crystal; symmetry; case; method; remark; result
Ge(SeO3)2; P21/c; -; DFT-r2SCAN; -; "Fröhlich α (electrons) 2.40; e⁻ polaron binding energy 173 meV; m*_pol (electron) 1.6 m0; Fröhlich coupling constant α for holes 5.17; binding energy of the hole polaron 393 meV; average LO phonon energy 70 meV"
Pt₇Mg; Fm3̄m; -; r²SCAN with the coupling to phonons; -; Sommerfeld constant γ from r2SCAN 33.52 mJ/(mol K²)
La2IrPd3Ge4; P-4m2; -; DFT-r2SCAN; -; "unscreened Drude ħω_p 3.98 eV; minimum principal-axis bare plasma energy ħω_p,min 1.62 eV; energy of the lowest-lying plasmon 13.32 eV; quasi-static Q_LSPR (−ε_1/ε_2) at 633 nm 0.29; opaque-surface solar absorptance α_sol 42 %; light transmittance τ_v of a 10 nm layer 35 %"
Al₄Pt₂V; R3̄m; uniaxial [11̄00] strain of +3%; SevenNet-l3i5 (machine-learned potential); not the ground state; "energy relative to the unstrained structure 4.733 meV per atom; σ_uniaxial (tensile > 0) 3.170 GPa"
MgFr₂Te₂; Ibam; -; r²SCAN+rVV10; -; CBM effective mass 0.23 m0
Ni₂YB₂; Fddd; uniaxial [001] strain of -2%; PET-MAD-S 1.6 (machine-learned potential); doubtful: it relaxed to a cell whose proportions differ from the given one's by over 8%; V/N 12.3 A^3/atom
zinc-blende Si₀.₅Ge₀.₅; -; O–Sb complex (Oᵢ–Sb_Si), alloy in an ordered configuration; DFT-HSE06; shallow levels aren't counted; "maximum stable defect charge q 1 e; min. stable charge state -1 e"
LaFeC; Fmmm; -; DFT-r2SCAN; The state that began with all its spins parallel has moments of quite other sizes, and lies 16 meV per spin above this order in r2SCAN+rVV10, which is far less than in the model. So its spins don't follow the model, and none of these values can be relied on; "Néel transition temperature 289 K; magnetic ordering temperature in the mean-field approximation 424 K; Weiss temperature -271 K; spin-wave bandwidth 285 meV; spin-wave velocity along the fastest direction 110 km s⁻¹; slowest magnon speed 23 km s⁻¹"
SnCu₅Pd₆; Cmmm; -; DFT-r2SCAN; -; average interband ε₂ between 800 and 2500 nm 36
Hg₂Ge₂AsP₃; C2; Al replacing Ge (Al_Ge); r²SCAN with HSE06 band edges; -; "(0/-) thermodynamic transition level above the valence band edge 0.01 eV; (0/-) thermodynamic transition level below the conduction band edge 0.48 eV"
RhAgNa₂F₈; Cmmm; -; DFT-r2SCAN; -; valence-band separation E_v1 − E_v2 within the VBM spin channel 0.11 eV
a-HfSiO₄ with a Mg₃Sn metal gate; -; -; DFT-r2SCAN; a learned potential made the glass; separated-electrode WF 3.46 eV
Ca₂CoS₃O₉; P1̄; -; r²SCAN+U; -; bulk modulus B 50 GPa
Pt₂NiSr₂; Immm; -; DFT-r2SCAN; -; "ratio of absorption cross-section to particle volume for a small sphere suspended in water at wavelengths of 400 to 700 nm 19 μm²/μm³; ratio of absorption cross-section to particle volume for a small sphere suspended in water at wavelengths of 700 to 1350 nm 7.0 μm²/μm³"
CdPd₂Ti; P4/mmm; -; DFT-PBEsol; -; min. optical phonon freq. at Γ (imag. as negative) 98.25 cm^-1
Sc2Pd2Ga3Al; Cm; -; DFT-r2SCAN; -; E_form -0.80 eV/atom